DFT results

Formula	Space group	Theory	Result
Ti<sub>3</sub>Cd	P6<sub>3</sub>/mmc	r²SCAN+SOC	conventional cell volume (8 atoms) 142.2 Å³
α-titanium	P6<sub>3</sub>/mmc	PET-OMAD-S (machine-learned potential)	conventional cell volume 33.42 Å³; number of atoms in the cell 2
Be<sub>2</sub>Si<sub>2</sub>NAs<sub>3</sub>	C2	MS-PBEl	conventional cell volume 252.4 Å³; number of formula units Z 2
Ga<sub>3</sub>AlP<sub>3</sub>Sb	Amm2	LDA	conventional cell volume 347.4 Å³; number of formula units Z 2
hafnium indium carbide MAX phase	P6<sub>3</sub>/mmc	WC	conventional cell volume 138.6 Å³; number of atoms in the cell 8
Cs6K3MnSb4	P63/mmc	PBE	conventional cell volume (Z = 2) 1267 Å³
TiNb<sub>5</sub>Mo<sub>4</sub>Co<sub>2</sub>	I4mm	SevenNet-0 (machine-learned potential)	conventional cell volume (Z = 2) 383.4 Å³; volume per atom 15.97 Å³
lithium vanadium oxyfluoride	P-3m1	r²SCAN+U	conventional cell volume (6 atoms) 52.08 Å³